Calculated properties

- ZnAsS (Pmn2$_1$): r²SCAN+rVV10 conventional cell volume 111.5 Å³, number of atoms in the cell 6
- Ba$_4$AsP$_{11}$ (P1): DFT-PBEsol cell volume 391.7 Å³, number of formula units Z 1
- EuAg$_{23}$MgRh$_7$F$_{48}$ (P1): DFT-r2SCAN unit cell volume 1095 Å³, number of formula units Z 1
- Sn$_3$GeSi$_2$N$_8$ (Pm): DFT-PBEsol conventional cell volume (14 atoms) 188.1 Å³
- Au4Sn2BiSb (Cccm): DFT-PBEsol conventional cell volume 740.4 Å³, number of formula units Z 4, volume per atom 23.14 Å³
- SrZnSbH (Pmn2$_1$): DFT-HSE06 cell volume 173.0 Å³, number of formula units Z 2
- LaMg3Cu8 (R3m): DFT-r2SCAN unit cell volume (hexagonal axes) 549.4 Å³, number of formula units Z 3
- TaMnPd6 (P4/mmm): DFT-r2SCAN cell volume V 121.0 Å³, number of formula units Z 1